[r²SCAN] monoclinic HfO2 (P21/c), Ca on Hf's site next to Sr on Hf's site (remark: the host may rearrange around Ca_Hf–Sr_Hf(-2)): transition level ε(-2/-4) measured from the VBM = 1.37 eV
[r2SCAN with HSE06 band edges] BaSr4Au2O8 (#139), Au-on-Ba antisite (remark: further charges may be stable): transition level ε(+1/0) measured from the VBM = 1.36 eV, transition level ε(+1/0) measured down from the CBM = 1.65 eV, transition level ε(0/-1) measured from the VBM = 1.46 eV, transition level ε(0/-1) measured down from the CBM = 1.56 eV
[HSE] Zn3BeSe4 (#215), N substituting for Se: transition level ε(0/-1) measured from the VBM = 0.15 eV, transition level ε(0/-1) measured down from the CBM = 2.84 eV
[r²SCAN] HZO (#7), Sc substituting for Hf paired with Si substituting for Hf, an ordered alloy (remark: some electrons of Sc_Hf–Si_Hf(-2) may be the host's own; some electrons of Sc_Hf–Si_Hf(-3) may be the host's own): transition level ε(-2/-3) measured from the VBM = 4.47 eV